First-principles data

At the r²SCAN level, Sr2CuN2O8 (C2/m) shows a unit-cell volume (Z = 2) of 336.5 Å³ and a volume per atom of 12.94 Å³.

According to r²SCAN, Li2Pd2Zn (No. 139) has a unit-cell volume of 142.2 Å³ and a number of formula units Z of 2.

At the r2SCAN+rVV10 level, KYSe2 (No. 166) shows a unit-cell volume (hexagonal axes, Z = 3) of 342.7 Å³.

According to HSE, LaIrCu (No. 74) has a unit-cell volume (12 atoms) of 221.5 Å³ and a volume per atom of 18.46 Å³.

At the r²SCAN level, calcium thiogallate (No. 82) shows a unit-cell volume of 325.5 Å³, a number of atoms in the cell of 14 and a volume per atom of 23.25 Å³.

According to GGA-PBEsol, Sc4Sn2C (No. 139) has a unit-cell volume of 287.6 Å³ and a number of atoms in the cell of 14.

According to r2SCAN+rVV10, MgHg2Te3 (Cc) has a unit-cell volume (Z = 4) of 822.0 Å³ and a volume per atom of 34.25 Å³.

At the MACE-MPA-0 (machine-learned potential) level, CuGa2Te4 (No. 42) shows a unit-cell volume (28 atoms) of 847.1 Å³.

At the HSE level, AgCu5 (No. 155) shows a unit-cell volume (hexagonal axes, Z = 3) of 234.9 Å³ and a volume per atom of 13.05 Å³.

According to DFT-LDA, PbCrO3 (No. 221) (remark: not the ground state) has a unit-cell volume (Z = 1) of 54.79 Å³.

At the EAM (force field) level, CuPt (No. 123) shows a unit-cell volume (Z = 1) of 25.58 Å³.

At the r2SCAN-L level, L12 Cu3Ag (Pm-3m) shows a unit-cell volume of 53.10 Å³, a number of atoms in the cell of 4 and a volume per atom of 13.27 Å³.

At the GGA-PBEsol level, Ba2Ag2S2Se (C2/m) shows a unit-cell volume of 381.4 Å³ and a number of formula units Z of 2.

At the r²SCAN level, AuBe5-type UPt5 shows a unit-cell volume of 417.8 Å³ and a number of formula units Z of 4.

According to r²SCAN, Na4HF3 (No. 221) has a unit-cell volume (Z = 1) of 98.48 Å³.

At the r²SCAN level, BaCa2Cd4Zn2P6 (No. 12) shows a unit-cell volume of 675.0 Å³ and a number of atoms in the cell of 30.

According to PET-MAD-S 1.6 (machine-learned potential), BeZn2S3 (P3m1) has a unit-cell volume (Z = 1) of 107.1 Å³.

According to HSE, CsRbCd2SbAs (No. 1) has a unit-cell volume of 811.0 Å³ and a number of atoms in the cell of 24.

At the r2SCAN+rVV10 level, (NH3OH)3PO4 (No. 161) shows a unit-cell volume (hexagonal axes, Z = 6) of 1057 Å³ and a volume per atom of 7.660 Å³.

According to r²SCAN, nickel monosilicide (No. 194) has a unit-cell volume of 50.13 Å³ and a number of atoms in the cell of 4.

At the PBE+D3(BJ) level, LiSb2NbO6 (No. 99) shows a unit-cell volume of 144.2 Å³, a number of formula units Z of 1 and a volume per atom of 14.42 Å³.

According to GGA-PBEsol, ScAlP2 (No. 156) has a unit-cell volume (Z = 1) of 91.74 Å³.

According to r²SCAN, TiAuAl (No. 216) has a unit-cell volume of 223.5 Å³, a number of formula units Z of 4 and a volume per atom of 18.62 Å³.

According to GGA-PBEsol, Cd4SeSTe2 (No. 123) has a unit-cell volume (8 atoms) of 194.1 Å³.

According to r²SCAN, BaSrNi4Sn2 (P-6m2) has a unit-cell volume of 179.3 Å³ and a number of formula units Z of 1.

At the GGA-PBEsol level, HfAlSe (No. 129) shows a unit-cell volume (Z = 2) of 113.0 Å³.

According to GGA-PBE, Al4PAs3 (No. 121) has a unit-cell volume of 365.3 Å³ and a number of atoms in the cell of 16.

According to r²SCAN, AlBNSb (No. 160) has a unit-cell volume (hexagonal axes, 12 atoms) of 174.4 Å³.

According to r²SCAN, antiperovskite Sr3PbO (Pm-3m) has a unit-cell volume of 138.0 Å³, a number of atoms in the cell of 5 and a volume per atom of 27.60 Å³.

At the r²SCAN level, YMgCdIn (No. 47) shows a unit-cell volume of 95.96 Å³, a number of formula units Z of 1 and a volume per atom of 23.99 Å³.

At the r2SCAN+rVV10 level, Rb2OsBr6 (No. 139) shows a unit-cell volume of 554.6 Å³, a number of atoms in the cell of 18 and a volume per atom of 30.81 Å³.

According to AM05, Mg3HfRh8 (No. 156) has a unit-cell volume (12 atoms) of 185.7 Å³.